HfOSe in P213, temperature: 300
functional: Boltzmann equation in r²SCAN
directionally averaged lattice contribution to the thermal conductivity at room temperature (DFT, r2SCAN): 7.9 W m⁻¹ K⁻¹
lattice thermal conductivity along the least conductive direction at room temperature (BTE, r2SCAN): 7.95 W m⁻¹ K⁻¹
κ_L,max/κ_L,min at room temperature (r2SCAN, BTE): 1.00
mean fractional phonon linewidth at room temperature from r²SCAN Boltzmann transport calculations: 0.61 %
fractional contribution of intermode tunnelling to κ_ph at room temperature from the phonon Boltzmann equation in r2SCAN: 1.19 %

PdPtS2 in P42/m, temperature: 300
functional: Boltzmann equation in r²SCAN
directionally averaged lattice contribution to the thermal conductivity at room temperature (DFT, r2SCAN): 22.7 W m⁻¹ K⁻¹
lattice thermal conductivity along the least conductive direction at room temperature (BTE, r2SCAN): 22.46 W m⁻¹ K⁻¹
κ_L,max/κ_L,min at room temperature (r2SCAN, BTE): 1.03
mean fractional phonon linewidth at room temperature from r²SCAN Boltzmann transport calculations: 0.20 %
fractional contribution of intermode tunnelling to κ_ph at room temperature from the phonon Boltzmann equation in r2SCAN: 0.00 %

MgCoCrS4 in Imma, temperature: 300
functional: Boltzmann equation in r²SCAN
remark: without scattering by spins
directionally averaged lattice contribution to the thermal conductivity at room temperature (DFT, r2SCAN): 19.7 W m⁻¹ K⁻¹
lattice thermal conductivity along the least conductive direction at room temperature (BTE, r2SCAN): 19.18 W m⁻¹ K⁻¹
κ_L,max/κ_L,min at room temperature (r2SCAN, BTE): 1.04

K2GeSi6O15 in P-1, temperature: 300
functional: Boltzmann equation in r²SCAN
directionally averaged lattice contribution to the thermal conductivity at room temperature (DFT, r2SCAN): 2.21 W m⁻¹ K⁻¹
lattice thermal conductivity along the least conductive direction at room temperature (BTE, r2SCAN): 1.95 W m⁻¹ K⁻¹
κ_L,max/κ_L,min at room temperature (r2SCAN, BTE): 1.31
mean fractional phonon linewidth at room temperature from r²SCAN Boltzmann transport calculations: 4.00 %
fractional contribution of intermode tunnelling to κ_ph at room temperature from the phonon Boltzmann equation in r2SCAN: 29.00 %